Within r2SCAN, Tc₂MoHf (Fm3̄m, No. 225) is found to have a r2SCAN resistivity of a square wire of width 8 nm at room temperature of 37.6 micro-ohm cm.